| Compound | Space group | Theory | Result |
|---|---|---|---|
| Sc₆GeP₂Se₃ | C2/m | DFT-r2SCAN | imaginary part of the interband dielectric function at 0.5 eV 4.0; imaginary part of the interband dielectric function at 0.75 eV 2.7; imaginary part of the interband dielectric function at 1 eV 3.5; imaginary part of the interband dielectric function at 1.25 eV 6.6; imaginary part of the interband dielectric function at 1.5 eV 7.5; imaginary part of the interband dielectric function at 2 eV 9.9 |
| Ti2CrCoRh2Al2 | P-4m2 | DFT-r2SCAN | imaginary part of the interband dielectric function at 0.5 eV 22; imaginary part of the interband dielectric function at 0.75 eV 31; imaginary part of the interband dielectric function at 1 eV 27; imaginary part of the interband dielectric function at 1.25 eV 25; imaginary part of the interband dielectric function at 1.5 eV 24; imaginary part of the interband dielectric function at 2 eV 24 |
| Zn₆Ba₂Si₃ | P6̄2m | DFT-r2SCAN | imaginary part of the interband dielectric function at 3 eV 19; imaginary part of the interband dielectric function at 5 eV 6.5 |
| Al₅Ag₃La₂ | P4̄m2 | DFT-r2SCAN | imaginary part of the interband dielectric function at 3 eV 11; imaginary part of the interband dielectric function at 5 eV 5.9 |
| Ga₃RuZr₃Ge₂ | P6̄2m | DFT-r2SCAN | imaginary part of the interband dielectric function at 0.5 eV 46; imaginary part of the interband dielectric function at 0.75 eV 37; imaginary part of the interband dielectric function at 1 eV 24; imaginary part of the interband dielectric function at 1.25 eV 21; imaginary part of the interband dielectric function at 1.5 eV 22; imaginary part of the interband dielectric function at 2 eV 21 |
| BiGa₂Mg | P4/mmm | DFT-r2SCAN | imaginary part of the interband dielectric function at 0.5 eV 92; imaginary part of the interband dielectric function at 0.75 eV 65; imaginary part of the interband dielectric function at 1 eV 42; imaginary part of the interband dielectric function at 1.25 eV 36; imaginary part of the interband dielectric function at 1.5 eV 43; imaginary part of the interband dielectric function at 2 eV 31 |
| GaMgSi | Pnma | DFT-r2SCAN | imaginary part of the interband dielectric function at 3 eV 26; imaginary part of the interband dielectric function at 5 eV 4.9 |
| SnRhNiTi | F4̄3m | DFT-r2SCAN | imaginary part of the interband dielectric function at 0.5 eV 28; imaginary part of the interband dielectric function at 0.75 eV 39; imaginary part of the interband dielectric function at 1 eV 21; imaginary part of the interband dielectric function at 1.25 eV 17; imaginary part of the interband dielectric function at 1.5 eV 22; imaginary part of the interband dielectric function at 2 eV 21 |
| Be₃AuIr₂ | P4/mmm | DFT-r2SCAN | imaginary part of the interband dielectric function at 3 eV 13; imaginary part of the interband dielectric function at 5 eV 7.4 |
| VTiCP | P3̄m1 | DFT-r2SCAN | imaginary part of the interband dielectric function at 0.5 eV 62; imaginary part of the interband dielectric function at 0.75 eV 53; imaginary part of the interband dielectric function at 1 eV 42; imaginary part of the interband dielectric function at 1.25 eV 35; imaginary part of the interband dielectric function at 1.5 eV 29; imaginary part of the interband dielectric function at 2 eV 19 |
| ordered Zr₀.₅Ti₀.₅Nb₂ | P2/m | DFT-r2SCAN | imaginary part of the interband dielectric function at 0.5 eV 104; imaginary part of the interband dielectric function at 0.75 eV 79; imaginary part of the interband dielectric function at 1 eV 51; imaginary part of the interband dielectric function at 1.25 eV 42; imaginary part of the interband dielectric function at 1.5 eV 30; imaginary part of the interband dielectric function at 2 eV 19 |
| In₉Ir₂Sr | P6/mmm | DFT-r2SCAN | imaginary part of the interband dielectric function at 3 eV 16; imaginary part of the interband dielectric function at 5 eV 6.6 |
| Sc₃S₄ | I4/mmm | DFT-r2SCAN | imaginary part of the interband dielectric function at 3 eV 4.9; imaginary part of the interband dielectric function at 5 eV 7.8 |
| Pd₄La₂SrGe₄ | Immm | DFT-r2SCAN | imaginary part of the interband dielectric function at 0.5 eV 64; imaginary part of the interband dielectric function at 0.75 eV 49; imaginary part of the interband dielectric function at 1 eV 30; imaginary part of the interband dielectric function at 1.25 eV 21; imaginary part of the interband dielectric function at 1.5 eV 12; imaginary part of the interband dielectric function at 2 eV 9.4 |
| HfTi2Pd | P4mm | DFT-r2SCAN | imaginary part of the interband dielectric function at 3 eV 14; imaginary part of the interband dielectric function at 5 eV 9.2 |
| Ni4Rh3 | I4/mmm | DFT-r2SCAN | imaginary part of the interband dielectric function at 3 eV 13; imaginary part of the interband dielectric function at 5 eV 5.0 |
| AgRh₂Ca₄ | I4/mmm | DFT-r2SCAN | imaginary part of the interband dielectric function at 0.5 eV 36; imaginary part of the interband dielectric function at 0.75 eV 38; imaginary part of the interband dielectric function at 1 eV 24; imaginary part of the interband dielectric function at 1.25 eV 27; imaginary part of the interband dielectric function at 1.5 eV 16; imaginary part of the interband dielectric function at 2 eV 11 |
| Ga₂Sc₄O | I4/mmm | DFT-r2SCAN | imaginary part of the interband dielectric function at 3 eV 11; imaginary part of the interband dielectric function at 5 eV 8.3 |
| Ir₉NbZr₂ | P4/mmm | DFT-r2SCAN | imaginary part of the interband dielectric function at 3 eV 27; imaginary part of the interband dielectric function at 5 eV 13 |
| Mg3RhBi | Pm | DFT-r2SCAN | imaginary part of the interband dielectric function at 0.5 eV 50; imaginary part of the interband dielectric function at 0.75 eV 43; imaginary part of the interband dielectric function at 1 eV 40; imaginary part of the interband dielectric function at 1.25 eV 29; imaginary part of the interband dielectric function at 1.5 eV 25; imaginary part of the interband dielectric function at 2 eV 19 |
| Sn₂AgNi | P3̄m1 | DFT-r2SCAN | imaginary part of the interband dielectric function at 0.5 eV 70; imaginary part of the interband dielectric function at 0.75 eV 46; imaginary part of the interband dielectric function at 1 eV 34; imaginary part of the interband dielectric function at 1.25 eV 25; imaginary part of the interband dielectric function at 1.5 eV 16; imaginary part of the interband dielectric function at 2 eV 17 |
| AlRu₅Zr₂Si₂ | P4/mbm | DFT-r2SCAN | imaginary part of the interband dielectric function at 0.5 eV 22; imaginary part of the interband dielectric function at 0.75 eV 9.5; imaginary part of the interband dielectric function at 1 eV 9.5; imaginary part of the interband dielectric function at 1.25 eV 15; imaginary part of the interband dielectric function at 1.5 eV 23; imaginary part of the interband dielectric function at 2 eV 24 |
| GaIr₂YSi | P4/nmm | DFT-r2SCAN | imaginary part of the interband dielectric function at 0.5 eV 50; imaginary part of the interband dielectric function at 0.75 eV 24; imaginary part of the interband dielectric function at 1 eV 27; imaginary part of the interband dielectric function at 1.25 eV 13; imaginary part of the interband dielectric function at 1.5 eV 19; imaginary part of the interband dielectric function at 2 eV 17 |
| AuScGe | P6̄2m | DFT-r2SCAN | imaginary part of the interband dielectric function at 3 eV 22; imaginary part of the interband dielectric function at 5 eV 9.5 |
| FeCu₃S₈ | R3̄ | DFT-r2SCAN | imaginary part of the interband dielectric function at 0.5 eV 32; imaginary part of the interband dielectric function at 0.75 eV 14; imaginary part of the interband dielectric function at 1 eV 4.9; imaginary part of the interband dielectric function at 1.25 eV 5.5; imaginary part of the interband dielectric function at 1.5 eV 6.5; imaginary part of the interband dielectric function at 2 eV 6.7 |
| Y8AsP4S3 | R-3m | DFT-r2SCAN | imaginary part of the interband dielectric function at 0.5 eV 2.6; imaginary part of the interband dielectric function at 0.75 eV 0.87; imaginary part of the interband dielectric function at 1 eV 0.66; imaginary part of the interband dielectric function at 1.25 eV 0.64; imaginary part of the interband dielectric function at 1.5 eV 0.56; imaginary part of the interband dielectric function at 2 eV 2.0 |
| NiSnS | Pca21 | DFT-r2SCAN | imaginary part of the interband dielectric function at 3 eV 18; imaginary part of the interband dielectric function at 5 eV 9.2 |
| GaZnPdCa | R3m | DFT-r2SCAN | imaginary part of the interband dielectric function at 0.5 eV 55; imaginary part of the interband dielectric function at 0.75 eV 31; imaginary part of the interband dielectric function at 1 eV 25; imaginary part of the interband dielectric function at 1.25 eV 15; imaginary part of the interband dielectric function at 1.5 eV 11; imaginary part of the interband dielectric function at 2 eV 7.2 |
| GaPd₄MgSc₂ | P4/mmm | DFT-r2SCAN | imaginary part of the interband dielectric function at 0.5 eV 56; imaginary part of the interband dielectric function at 0.75 eV 37; imaginary part of the interband dielectric function at 1 eV 25; imaginary part of the interband dielectric function at 1.25 eV 12; imaginary part of the interband dielectric function at 1.5 eV 6.5; imaginary part of the interband dielectric function at 2 eV 6.6 |
| Y2NiPdC | P4/mmm | DFT-r2SCAN | imaginary part of the interband dielectric function at 0.5 eV 35; imaginary part of the interband dielectric function at 0.75 eV 19; imaginary part of the interband dielectric function at 1 eV 18; imaginary part of the interband dielectric function at 1.25 eV 18; imaginary part of the interband dielectric function at 1.5 eV 18; imaginary part of the interband dielectric function at 2 eV 16 |
| AuCoTh₂ | P2₁/m | DFT-r2SCAN | imaginary part of the interband dielectric function at 3 eV 12; imaginary part of the interband dielectric function at 5 eV 7.2 |
| InPdNiHf | F4̄3m | DFT-r2SCAN | imaginary part of the interband dielectric function at 0.5 eV 45; imaginary part of the interband dielectric function at 0.75 eV 37; imaginary part of the interband dielectric function at 1 eV 41; imaginary part of the interband dielectric function at 1.25 eV 21; imaginary part of the interband dielectric function at 1.5 eV 14; imaginary part of the interband dielectric function at 2 eV 14 |